K₂CO₃ (space group P6₃/mcm) by PET-MAD-S 1.6 (machine-learned potential) → unit cell volume 178.6 Å³, number of formula units Z 2
MgCd₂ZnO₄ (space group P3m1) by SevenNet-0 (machine-learned potential) → unit cell volume 116.8 Å³, number of formula units Z 1
TaS₂ (space group R3̄m) by PBE+D3(BJ) → unit cell volume (hexagonal axes) 337.6 Å³, number of formula units Z 6
VMnCoPd (space group Pmmm) by r2SCAN meta-GGA (remark: doubtful) → unit cell volume (Z = 1) 53.67 Å³, volume per atom 13.42 Å³
GaAl₃As₄ (space group P3̄m1) by r2SCAN meta-GGA → volume of the unit cell 147.0 Å³, number of formula units Z 1
RbLiH₂I₄ (space group I222) by DFT (PBEsol) → cell volume V 527.9 Å³, number of formula units Z 2, volume per atom 32.99 Å³
Hf₂TaC₃ (space group P3̄m1) by r2SCAN meta-GGA → volume of the unit cell 71.82 Å³, number of atoms in the cell 6, volume per atom 11.97 Å³
CuPN₂ (space group I4̄2d) by HSE06 hybrid DFT → cell volume 153.6 Å³, number of formula units Z 4, volume per atom 9.600 Å³
HoPt₂Ge₂ (space group P2₁/c) by DFT (PBE) → volume of the unit cell (20 atoms) 376.4 Å³
Zn₂HfSiO₆ (space group R3) by r²SCAN+D3(BJ)-ATM → unit cell volume (hexagonal axes, 30 atoms) 297.0 Å³, volume per atom 9.899 Å³
marcasite-type OsP₂ (space group Pnnm) by DFT (PBEsol) → unit cell volume (6 atoms) 87.58 Å³
BaSrO4 (space group Cmmm) by MACE-MPA-0 (machine-learned potential) → volume of the conventional unit cell 194.8 Å³, number of formula units Z 2
VCo₂Pt (space group P4/mmm) by AM05 → unit cell volume (Z = 1) 47.03 Å³
In2TiBr6 (space group Fm-3m) by r²SCAN+rVV10 → cell volume 1062 Å³, number of atoms in the cell 36
SbOF (space group P2₁/c) by DFT (PBE) → unit cell volume (Z = 4) 217.7 Å³
Re₂SSe₃ (space group P6̄m2) by PBE+D3(BJ) → unit cell volume 219.8 Å³, number of atoms in the cell 12
HfAuCu (space group P4/nmm) by DFT (PBEsol) → volume of the conventional unit cell 98.60 Å³, number of atoms in the cell 6
K₃Nb₂V₃O₁₄ (space group P31m) by r2SCAN meta-GGA → conventional cell volume (22 atoms) 339.9 Å³, volume per atom 15.45 Å³
AgAuCuZn (space group Pmmm) by DFT-LDA → conventional cell volume 56.15 Å³, number of atoms in the cell 4
KNa₃Cl₄ (space group Pm3̄m) by r²SCAN0 → unit cell volume 197.8 Å³, number of atoms in the cell 8
TiWCo₃Pt₃ (space group P4̄m2) by MACE-MPA-0 (machine-learned potential) → cell volume 111.3 Å³, number of formula units Z 1
HgZn₂S₂Se (space group R3m) by HSE06 hybrid DFT → cell volume (hexagonal axes) 412.2 Å³, number of atoms in the cell 18
Sr2SnTiO6 (space group Pmm2) by MACE-MPA-0 (machine-learned potential) → unit cell volume (Z = 1) 131.3 Å³
CsDyZnTe₃ (space group Cmcm) by revPBE → unit-cell volume 952.1 Å³, number of atoms in the cell 24
Ba₃Y₄O₉ (space group R32) by r2SCAN meta-GGA → conventional cell volume (hexagonal axes, 48 atoms) 818.9 Å³
CaRh₂In (space group Fm3̄m) by r2SCAN meta-GGA → unit-cell volume 282.1 Å³, number of atoms in the cell 16, volume per atom 17.63 Å³
rhombohedral SbI3 (space group R-3) by PBE+D3(BJ) → volume of the unit cell (hexagonal axes, Z = 6) 968.6 Å³
PbHg2ZnTe2S2 (space group Pmm2) by PET-MAD-S 1.6+D3(BJ) (machine-learned potential) → unit cell volume 243.7 Å³, number of formula units Z 1, volume per atom 30.47 Å³
Zr₂Pt₃Pd₃ (space group Pmmm) by DFT (PBEsol) → cell volume 126.2 Å³, number of atoms in the cell 8
Ag₃NbS₄ (space group P4̄3m) by r2SCAN meta-GGA → conventional cell volume 221.9 Å³, number of formula units Z 1, volume per atom 27.74 Å³
SrO3 (space group Aea2) by r²SCAN+D4 → volume of the conventional unit cell (16 atoms) 225.8 Å³
PbFCl-type BaFCl by DFT (PBE) → unit cell volume 145.2 Å³, number of atoms in the cell 6